Simulation summary

| Formula | Symmetry | Case | Theory | Remark | Result |
|---|---|---|---|---|---|
| SrEuMnO4 | I4mm | - | r2SCAN+U | - | distance to the convex hull 0.0 meV atom⁻¹; electronic density of states at the Fermi level N(EF) 0.76 per eV per atom; bare linear specific-heat coefficient γb 12.53 mJ/(mol K²); density ρ 6.58 g/cc |
| tetragonal Ti5FeRu4 | P4/mmm | - | r2SCAN meta-GGA | - | distance to the convex hull 4 meV atom⁻¹; cohesive energy Ec 6.04 eV atom⁻¹; electronic density of states at the Fermi level N(EF) 0.26 per eV per atom; bare linear specific-heat coefficient γb 6.2 mJ/(mol K²); density ρ 8.20 g/cc |
| Y3PdZn2 | P4/mmm | - | PBEsol+DMFT | - | coefficient of the T-linear term in the electronic heat capacity 9.408 mJ/(mol K²) |
| CrMn2Fe | Fm-3m | - | r2SCAN meta-GGA | - | distance to the convex hull 48 meV atom⁻¹; cohesive energy Ec 3.60 eV atom⁻¹; electronic density of states at the Fermi level N(EF) 0.53 per eV per atom; bare linear specific-heat coefficient γb 5.04 mJ/(mol K²); density ρ 7.20 g/cc |
| La8CoIn2 | C2/m | - | r2SCAN meta-GGA | - | distance to the convex hull 23 meV atom⁻¹; cohesive energy Ec 4.01 eV atom⁻¹; electronic density of states at the Fermi level N(EF) 0.91 per eV per atom; bare linear specific-heat coefficient γb 23.6 mJ/(mol K²); density ρ 6.77 g/cc |
| amorphous Si70Ca30 oxide | - | - | r2SCAN+rVV10 | a learned potential made the glass | vibrational entropy at 300 K 1.95 k_B per atom; zero-point energy 93.2 meV atom⁻¹ |
| orthorhombic CsYbCoS3 | Cmcm | - | r2SCAN+rVV10 | - | distance to the convex hull 0.0 meV atom⁻¹; cohesive energy Ec 4.36 eV atom⁻¹; electronic density of states at the Fermi level N(EF) 0.51 per eV per atom; bare linear specific-heat coefficient γb 7.20 mJ/(mol K²); density ρ 4.96 g/cc; formation energy with SOC -1.503 eV atom⁻¹ |
| monoclinic Nb2TaSiGe5 | C2 | - | PBEsol+DMFT | - | coefficient of the T-linear term in the electronic heat capacity 11.016 mJ/(mol K²) |
| InCrTe2 | R-3m | - | r2SCAN+rVV10 | - | distance to the convex hull 52 meV atom⁻¹; cohesive energy Ec 3.22 eV atom⁻¹; electronic density of states at the Fermi level N(EF) 0.61 per eV per atom; bare linear specific-heat coefficient γb 5.80 mJ/(mol K²); density ρ 6.56 g/cc; formation energy with SOC -0.359 eV atom⁻¹ |
| rhombohedral Ca4Se3 | R-3m | - | r2SCAN+rVV10 | - | distance to the convex hull 49 meV atom⁻¹; cohesive energy Ec 4.38 eV atom⁻¹; electronic density of states at the Fermi level N(EF) 0.14 per eV per atom; bare linear specific-heat coefficient γb 2.31 mJ/(mol K²); density ρ 3.29 g/cc |
| tetragonal Mn7Pd9 | I4/mmm | - | r2SCAN meta-GGA | - | isochoric molar heat capacity at 50 K 112 J/(mol K); isochoric molar heat capacity at 100 K 266 J/(mol K); isochoric molar heat capacity at 200 K 357 J/(mol K); isochoric molar heat capacity at 298 K 379 J/(mol K); isochoric molar heat capacity at 600 K 394 J/(mol K); isochoric molar heat capacity at 1000 K 397 J/(mol K) |
| tetragonal Sc5BeAl4 | P4/mmm | - | r2SCAN meta-GGA | - | distance to the convex hull 24 meV atom⁻¹; cohesive energy Ec 4.23 eV atom⁻¹; electronic density of states at the Fermi level N(EF) 0.37 per eV per atom; bare linear specific-heat coefficient γb 8.8 mJ/(mol K²); density ρ 3.06 g/cc |
| tetragonal YTi2Co2 | I4/mmm | - | r2SCAN meta-GGA | - | distance to the convex hull 142 meV atom⁻¹; cohesive energy Ec 4.77 eV atom⁻¹; electronic density of states at the Fermi level N(EF) 0.65 per eV per atom; bare linear specific-heat coefficient γb 7.70 mJ/(mol K²); density ρ 6.00 g/cc |
| tetragonal Sr5MgGa2 | I4/mcm | - | r2SCAN meta-GGA | - | distance to the convex hull 18 meV atom⁻¹; cohesive energy Ec 2.31 eV atom⁻¹; electronic density of states at the Fermi level N(EF) 0.86 per eV per atom; bare linear specific-heat coefficient γb 16.24 mJ/(mol K²); density ρ 3.24 g/cc |
| tetragonal Ta3Nb4Mo | P4/mmm | - | r2SCAN meta-GGA | - | distance to the convex hull 33 meV atom⁻¹; cohesive energy Ec 6.93 eV atom⁻¹; electronic density of states at the Fermi level N(EF) 1.19 per eV per atom; bare linear specific-heat coefficient γb 22.32 mJ/(mol K²); density ρ 11.85 g/cc; formation energy with SOC -0.032 eV atom⁻¹ |
| cubic Ti7TaN8 | Fm-3m | - | r2SCAN meta-GGA | - | vibrational entropy at 50 K 8 J/(mol K); vibrational entropy at 100 K 50 J/(mol K); vibrational entropy at 200 K 162 J/(mol K); vibrational entropy at 298 K 267 J/(mol K); vibrational entropy at 600 K 504 J/(mol K); vibrational entropy at 1000 K 699 J/(mol K) |
| triclinic Bi4Ru2O11 | P-1 | - | r2SCAN meta-GGA | - | vibrational entropy at 50 K 46 J/(mol K); vibrational entropy at 100 K 128 J/(mol K); vibrational entropy at 200 K 286 J/(mol K); vibrational entropy at 298 K 413 J/(mol K); vibrational entropy at 600 K 677 J/(mol K); vibrational entropy at 1000 K 886 J/(mol K) |
| orthorhombic Ba2Pd8P | Amm2 | - | r2SCAN meta-GGA | - | distance to the convex hull 0.0 meV atom⁻¹; cohesive energy Ec 4.25 eV atom⁻¹; electronic density of states at the Fermi level N(EF) 0.44 per eV per atom; bare linear specific-heat coefficient γb 11.4 mJ/(mol K²); density ρ 8.97 g/cc |
| cubic Hf6TaSn | Pm-3 | - | r2SCAN meta-GGA | - | distance to the convex hull 89 meV atom⁻¹; cohesive energy Ec 6.23 eV atom⁻¹; electronic density of states at the Fermi level N(EF) 1.18 per eV per atom; bare linear specific-heat coefficient γb 22.24 mJ/(mol K²); density ρ 13.23 g/cc; formation energy with SOC -0.058 eV atom⁻¹ |
| tetragonal Sc5Mg4Ag | P4/mmm | - | r2SCAN meta-GGA | - | distance to the convex hull 5 meV atom⁻¹; cohesive energy Ec 3.07 eV atom⁻¹; electronic density of states at the Fermi level N(EF) 0.83 per eV per atom; bare linear specific-heat coefficient γb 19.5 mJ/(mol K²); density ρ 3.17 g/cc |
| rhombohedral Zr2Co3Ru | R-3m | - | r2SCAN meta-GGA | - | distance to the convex hull 99 meV atom⁻¹; cohesive energy Ec 5.59 eV atom⁻¹; electronic density of states at the Fermi level N(EF) 0.84 per eV per atom; bare linear specific-heat coefficient γb 11.82 mJ/(mol K²); density ρ 8.69 g/cc |
| tetragonal ScZrTi2P2 | I4mm | (100) surface, 5.5 Å film | PBEsol+DMFT | - | coefficient of the T-linear term in the electronic heat capacity 33.702 mJ/(mol K²) |
| monoclinic VW4Al | C2/m | - | r2SCAN meta-GGA | - | distance to the convex hull 43 meV atom⁻¹; cohesive energy Ec 6.77 eV atom⁻¹; electronic density of states at the Fermi level N(EF) 0.42 per eV per atom; bare linear specific-heat coefficient γb 6.00 mJ/(mol K²); density ρ 14.71 g/cc; formation energy with SOC -0.070 eV atom⁻¹ |
| orthorhombic Fe5Al | Cmmm | - | r2SCAN meta-GGA | - | distance to the convex hull 32 meV atom⁻¹; cohesive energy Ec 4.59 eV atom⁻¹; electronic density of states at the Fermi level N(EF) 0.53 per eV per atom; bare linear specific-heat coefficient γb 7.44 mJ/(mol K²); density ρ 7.05 g/cc |
| rhombohedral BaTi4Te8 | R-3m | - | r2SCAN+rVV10 | - | distance to the convex hull 59 meV atom⁻¹; cohesive energy Ec 4.21 eV atom⁻¹; electronic density of states at the Fermi level N(EF) 0.56 per eV per atom; bare linear specific-heat coefficient γb 17.2 mJ/(mol K²); density ρ 5.16 g/cc; formation energy with SOC -0.981 eV atom⁻¹ |
| rhombohedral MnHf4(PO4)6 | R-3 | - | r2SCAN+U | - | isochoric molar heat capacity at 50 K 108 J/(mol K); isochoric molar heat capacity at 100 K 252 J/(mol K); isochoric molar heat capacity at 200 K 452 J/(mol K); isochoric molar heat capacity at 298 K 574 J/(mol K); isochoric molar heat capacity at 600 K 752 J/(mol K); isochoric molar heat capacity at 1000 K 822 J/(mol K) |
| C15 Laves phase BaPd2 | Fd-3m | - | r2SCAN meta-GGA | - | isochoric molar heat capacity at 50 K 39.6 J/(mol K); isochoric molar heat capacity at 100 K 62.4 J/(mol K); isochoric molar heat capacity at 200 K 71.4 J/(mol K); isochoric molar heat capacity at 298 K 73.2 J/(mol K); isochoric molar heat capacity at 600 K 74.4 J/(mol K); isochoric molar heat capacity at 1000 K 74.7 J/(mol K) |
| orthorhombic V12GaSi3 | Pmmm | - | r2SCAN meta-GGA | - | distance to the convex hull 14 meV atom⁻¹; cohesive energy Ec 4.99 eV atom⁻¹; electronic density of states at the Fermi level N(EF) 1.11 per eV per atom; bare linear specific-heat coefficient γb 41.8 mJ/(mol K²); density ρ 6.13 g/cc |
| orthorhombic Ba3MgZn | Cmcm | - | r2SCAN meta-GGA | - | distance to the convex hull 52 meV atom⁻¹; cohesive energy Ec 1.92 eV atom⁻¹; electronic density of states at the Fermi level N(EF) 1.01 per eV per atom; bare linear specific-heat coefficient γb 11.85 mJ/(mol K²); density ρ 3.83 g/cc |
| orthorhombic ScNi2Zn10 | Cmcm | - | r2SCAN meta-GGA | - | distance to the convex hull 0.0 meV atom⁻¹; cohesive energy Ec 2.41 eV atom⁻¹; electronic density of states at the Fermi level N(EF) 0.40 per eV per atom; bare linear specific-heat coefficient γb 12.2 mJ/(mol K²); density ρ 7.46 g/cc |
| tetragonal Ag3Au12Al | P4/mmm | - | r2SCAN meta-GGA | - | distance to the convex hull 19 meV atom⁻¹; cohesive energy Ec 3.42 eV atom⁻¹; electronic density of states at the Fermi level N(EF) 0.29 per eV per atom; bare linear specific-heat coefficient γb 11.0 mJ/(mol K²); density ρ 16.33 g/cc; formation energy with SOC -0.094 eV atom⁻¹ |
| Ni3Al4 with 10/24 substitution of Ni atoms by Fe and 3/32 substitution of Al atoms by Bi | - | - | r2SCAN meta-GGA | it fails the test of stability | relative volume of formation -7.68 %; enthalpy of formation -0.3236 eV/atom; energy relative to competing phases 0.1288 eV/atom |